Computed values

PBE+D3(BJ) gives 4H-Se2Sn in P63mc, no. 186 a volume of the unit cell (6 atoms) of 153.4 Å³.

LDA gives ordered Sn0.25Ge0.625Si0.125 in P3m1, no. 156 a conventional cell volume (8 atoms) of 197.0 Å³.

r²SCAN+rVV10 predicts that Ba3Zr2S7 in I4/mmm has a unit cell volume of 638.6 Å³ and a number of atoms in the cell of 24.

r2SCAN predicts that O6Sn2Th in C2/m, no. 12 has a unit cell volume of 260.6 Å³ and a number of atoms in the cell of 18.

r²SCAN+U predicts that NaMnFeO4 in P-1 has a conventional cell volume (Z = 4) of 329.8 Å³.

r²SCAN+rVV10 predicts that KLiZrSe3 in P21/m has a unit cell volume of 306.7 Å³ and a number of formula units Z of 2.

r2SCAN gives Rh2RuSc3Si3 in Amm2, no. 38 a conventional cell volume (Z = 2) of 281.0 Å³ and a volume per atom of 15.61 Å³.

PBEsol gives Al2GaInP3Sb in Imm2, no. 44 a cell volume V of 753.9 Å³ and a number of formula units Z of 4.

SevenNet-0 (machine-learned potential) gives CdO in F-43m a conventional cell volume (8 atoms) of 136.4 Å³ and a volume per atom of 17.05 Å³.

MACE-MPA-0 (machine-learned potential) predicts that AlAsInP in Pmm2, no. 25 has a unit cell volume (4 atoms) of 99.03 Å³.

PBEsol gives La3YPSbBi2 in Pm a volume of the unit cell of 250.3 Å³ and a number of atoms in the cell of 8.

PBE predicts that Ta in Im-3m, no. 229 has a volume of the unit cell of 36.56 Å³, a number of atoms in the cell of 2 and a volume per atom of 18.28 Å³.

MACE-MPA-0 (machine-learned potential) gives GeNi3PdSi in Pmma, no. 51 a unit cell volume of 150.6 Å³ and a number of formula units Z of 2.

r2SCAN predicts that CuHf2In in I4/mmm, no. 139 has a volume of the unit cell (16 atoms) of 302.2 Å³ and a volume per atom of 18.89 Å³.

r2SCAN gives CsHO in R3m, no. 160 a cell volume V (hexagonal axes, Z = 3) of 190.9 Å³.

PET-OMat-S (machine-learned potential) gives O4TaV in F222, no. 22 (remark: not the ground state) a conventional cell volume (24 atoms) of 306.8 Å³ and a volume per atom of 12.78 Å³.

PBE gives gamma-Ni a conventional cell volume of 44.19 Å³ and a number of atoms in the cell of 4.

PBE predicts that Ni3Cd2Ga in P4/mmm has a conventional cell volume (Z = 1) of 86.22 Å³.

MACE-MPA-0 (machine-learned potential) gives Sc3GaAlN5 in R3m a conventional cell volume (hexagonal axes) of 315.5 Å³ and a number of formula units Z of 3.

vdW-DF-cx gives CuO2Sn in P4mm, no. 99 (remark: doubtful: it relaxed to a cell whose proportions differ from the given one's by over 8%) a volume of the unit cell of 57.43 Å³, a number of formula units Z of 1 and a volume per atom of 14.36 Å³.

BEEF-vdW gives GdAl2 in Fd-3m a unit cell volume (24 atoms) of 496.3 Å³.

PBEsol predicts that Ba2HgZnO4 in P4/mmm has a cell volume (8 atoms) of 146.7 Å³ and a volume per atom of 18.34 Å³.

r2SCAN predicts that RhSi3Th in I4mm, no. 107 has a unit cell volume of 175.6 Å³ and a number of atoms in the cell of 10.

MACE-MPA-0 (machine-learned potential) gives AlAsCa3O3 in P63/mmc, no. 194 a unit cell volume of 316.8 Å³, a number of formula units Z of 2 and a volume per atom of 19.80 Å³.